[vdW-DF-C09] BiSe [P2_1/c]: conventional cell volume = 241.4 Å³, number of atoms in the cell = 8
[r2SCAN+rVV10] Cd3Te2S [Imm2]: unit cell volume = 373.0 Å³, number of atoms in the cell = 12
[r2SCAN meta-GGA] LiAg7(P2O7)4 [C2]: cell volume = 1094 Å³, number of atoms in the cell = 88
[r2SCAN meta-GGA] Co2NiPd6 [C2/m]: volume of the unit cell = 250.4 Å³, number of formula units Z = 2, volume per atom = 13.91 Å³
[PET-OMat-S (machine-learned potential)] Co3Fe [Pm-3m]: cell volume V (4 atoms) = 44.25 Å³
[r2SCAN meta-GGA] Li2MnTe2 [P-3m1]: cell volume = 117.6 Å³, number of atoms in the cell = 5
[r2SCAN+D3(BJ)-ATM] Mg3ZnSTe3 [R3m]: unit cell volume (hexagonal axes) = 697.5 Å³, number of formula units Z = 3
[PET-OMAD-S (machine-learned potential)] HfSnSi2O8 [P2]: unit cell volume (Z = 1) = 131.6 Å³
[DFT (PBEsol)] Nb3Al5 [Pmmm]: cell volume = 128.4 Å³, number of formula units Z = 1
[rMS-RPBEl] CaPdAl2Ge [Fmm2]: unit cell volume (20 atoms) = 387.4 Å³
[rVV10] TlHCl2 [P2_1/m]: cell volume V = 202.0 Å³, number of atoms in the cell = 8, volume per atom = 25.25 Å³
[SevenNet-l3i5 (machine-learned potential)] FeCoNi [Imm2]: conventional cell volume = 65.62 Å³, number of atoms in the cell = 6, volume per atom = 10.94 Å³